Computed values

With r2SCAN+rVV10, we obtain for a-Ge43Se40As17 (remark: a learned potential made the glass; this method failed its lab check; its conductivities tend to be low) a Allen-Feldman thermal conductivity (600 K) of 0.197 W/(m K). Calculations on a-C53Si31O10H6 (mass density 2.655 g cm⁻³) with r2SCAN+rVV10 (remark: a learned potential made the glass; this method failed its lab check; its conductivities tend to be low) yield a Allen-Feldman thermal conductivity (600 K) of 1.28 W/(m K). Calculations on a-S49Ge30Te21 with r2SCAN+rVV10 (remark: a learned potential made the glass; this method failed its lab check; its conductivities tend to be low) yield a Allen-Feldman thermal conductivity (100 K) of 0.134 W/(m K), a Allen-Feldman thermal conductivity (150 K) of 0.148 W/(m K), a Allen-Feldman thermal conductivity (200 K) of 0.155 W/(m K), a Allen-Feldman thermal conductivity (250 K) of 0.160 W/(m K), a Allen-Feldman thermal conductivity (400 K) of 0.165 W/(m K) and a Allen-Feldman thermal conductivity (500 K) of 0.167 W/(m K). With r2SCAN+rVV10, we obtain for a-Se87Te7As6 (remark: a learned potential made the glass; this method failed its lab check; its conductivities tend to be low) a Allen-Feldman thermal conductivity (100 K) of 0.118 W/(m K), a Allen-Feldman thermal conductivity (150 K) of 0.123 W/(m K), a Allen-Feldman thermal conductivity (200 K) of 0.125 W/(m K), a Allen-Feldman thermal conductivity (250 K) of 0.126 W/(m K), a Allen-Feldman thermal conductivity (400 K) of 0.128 W/(m K) and a Allen-Feldman thermal conductivity (500 K) of 0.128 W/(m K). Calculations on a-Si0.32C0.63H0.05 (mass density 2.462 g cm⁻³) with r2SCAN+rVV10 (remark: a learned potential made the glass; this method failed its lab check; its conductivities tend to be low) yield a Allen-Feldman thermal conductivity (100 K) of 0.430 W/(m K), a Allen-Feldman thermal conductivity (150 K) of 0.673 W/(m K), a Allen-Feldman thermal conductivity (200 K) of 0.849 W/(m K), a Allen-Feldman thermal conductivity (250 K) of 0.972 W/(m K), a Allen-Feldman thermal conductivity (400 K) of 1.17 W/(m K) and a Allen-Feldman thermal conductivity (500 K) of 1.23 W/(m K). Calculations on a-Hf0.46Zr0.36Al0.18O1.56N0.23 with r2SCAN+rVV10 (remark: a learned potential made the glass; this method failed its lab check; its conductivities tend to be low) yield a Allen-Feldman thermal conductivity (100 K) of 0.399 W/(m K), a Allen-Feldman thermal conductivity (150 K) of 0.569 W/(m K), a Allen-Feldman thermal conductivity (200 K) of 0.698 W/(m K), a Allen-Feldman thermal conductivity (250 K) of 0.793 W/(m K), a Allen-Feldman thermal conductivity (400 K) of 0.949 W/(m K) and a Allen-Feldman thermal conductivity (500 K) of 0.997 W/(m K). Calculations on a-Sb54Se31Ge15 with r2SCAN+rVV10 (remark: a learned potential made the glass; this method failed its lab check; its conductivities tend to be low) yield a Allen-Feldman thermal conductivity (600 K) of 0.163 W/(m K). With r2SCAN+rVV10, we obtain for a-Hf0.52Zr0.31Si0.17O2 (remark: a learned potential made the glass; this method failed its lab check; its conductivities tend to be low) a Allen-Feldman thermal conductivity (100 K) of 0.392 W/(m K), a Allen-Feldman thermal conductivity (150 K) of 0.545 W/(m K), a Allen-Feldman thermal conductivity (200 K) of 0.658 W/(m K), a Allen-Feldman thermal conductivity (250 K) of 0.739 W/(m K), a Allen-Feldman thermal conductivity (400 K) of 0.873 W/(m K) and a Allen-Feldman thermal conductivity (500 K) of 0.915 W/(m K).